Task: estimate the r²SCAN+rVV10 result for MnSb2S4 [C2/m].
Answer: avg. Bader vol. (Mn) 11.3 Å³, avg. Bader vol. (Sb) 23.8 Å³ and avg. Bader vol. (S) 27.6 Å³

Task: estimate the r2SCAN result for Y6GeC2S3 [C2/m].
Answer: ε′(633 nm) 6.6 and ε″(633 nm) 8.2

Task: estimate the r²SCAN with HSE06 band edges result for V(P) in MgP2 [P4_32_12] (Wyckoff site 8b, x = 0.02, y = 0.02, z = 0.63, growth conditions minimizing the defect formation energy).
Answer: formation energy ΔE_f with the Fermi level at the center of the bandgap 2.16 eV

Task: estimate the r²SCAN+rVV10 result for MgBi2 [I4/mmm].
Answer: unscreened Drude plasma energy 7.43 eV, lowest unscreened intraband plasma energy over electric-field directions 4.35 eV, lowest plasmon energy 14.72 eV, plasmonic quality factor −ε_1/ε_2 at 633 nm 0.48, solar absorptivity of the opaque material 27 % and luminous transmittance of a 10 nm thick film 30 %

Q: What does r2SCAN give for PuAl4 [Imma]?
A: The electronic density of states N(E_F) with SO coupling is 0.79 per eV per atom.

Q: What does r2SCAN give for Na2PtH2F8 [C2/m]?
A: The effective mass of electrons along the crystallographic b axis is 5.9 m₀, the effective mass of electrons at an angle of 5° to the normal of the ab plane is 7.3 m₀ and the effective mass of electrons at an angle of 5° to the crystallographic a axis is 10 m₀.

Task: estimate the PBEsol result for BaTiPb2O6 [P4mm].
Answer: conduction-band effective mass 0.25 m₀

Q: What does r2SCAN give for Ba2Au4GaSi3 [P-4m2]?
A: The number of electrons in occupied 5p states per Ba atom is 6.0, the DOS-weighted average of E − E_F over occupied Ba 5p states is -13.22 eV, the number of electrons in occupied 5d states per Au atom is 9.6, the DOS-weighted average of E − E_F over occupied Au 5d states is -5.15 eV, the number of electrons in occupied 4s states per Ga atom is 1.5 and the DOS-weighted average of E − E_F over occupied Ga 4s states is -6.08 eV.

Task: estimate the r²SCAN+rVV10 shifted to the HSE06 gap result for KNa3Zr2Se6 [C2/m].
Answer: 589 nm index of refraction with vibration direction nearly normal to (001) 2.77, n_b(589 nm) 2.93 and index of refraction at 5° to the a-axis for a wavelength of 589 nm 3.02

Task: estimate the OFR2 result for CrPt6Al [P4/mmm] (on the lattice of CrPt6In).
Answer: net magnetization 0.35 Bohr magnetons per atom

Task: estimate the HSE06 result for the (100) surface of Ti4NiGe3 [I4/mcm] (9.7 Å thick).
Answer: computed E_gap 0.00 eV

Q: What does SevenNet-l3i5 (machine-learned potential) give for BeHgZn2Te4 [P-4m2]?
A: The Hill-averaged shear modulus G_H is 18.41 GPa, the polycrystalline Young's modulus (Hill) is 48.30 GPa, the elastic constant C11 is 71.60 GPa, the elastic constant C12 is 19.91 GPa, the elastic constant C13 is 35.26 GPa and the elastic constant C33 is 60.63 GPa.